Computed values

Q: What does r²SCAN with HSE06 band edges give for the point defect Li_Cd in rhombohedral ordered Cd0.8Zn0.2S (R3m) (site 3a at 0 0 0.2, in the growth that favours it most) (remark: further charges may be stable)?
A: The defect formation energy at mid-gap is 0.30 eV.

Task: estimate the r²SCAN result for a neutral C vacancy (site 1 of 2) in Y8C4Bi (C2/m) (26-atom cell).
Answer: average nearest-neighbor outward relaxation at the defect site 0.105 Å and largest displacement magnitude among host-lattice atoms 0.209 Å

Task: estimate the optPBE-vdW result for Ba5SSe4 (Immm) (+1.6% uniaxial strain along [010]).
Answer: E_strained − E_unstrained 2.166 meV per atom and uniaxial stress (tension positive) 1.207 GPa

Task: estimate the r²SCAN + SOC result for electrons in Cu2InGaS4 (I-42m) (remark: The undoped crystal's own electrons and holes change the coefficient by 10 μV/K or more up to 10¹⁸ per cm³ at 900 K, and the second set's often at heavier doping and lower temperature too. Those values hang on the gap, and on giving electrons and holes the same relaxation time. r2SCAN usually makes a gap too narrow. HSE06 gives these bands a gap of 1.42 eV).
Answer: peak thermoelectric power factor per relaxation time at 600 K for a thermopower magnitude of 100 μV/K or more 3.9 ×10¹⁰ W/(m K² s) and peak thermoelectric power factor per relaxation time at 900 K for a thermopower magnitude of 100 μV/K or more 9.0 ×10¹⁰ W/(m K² s)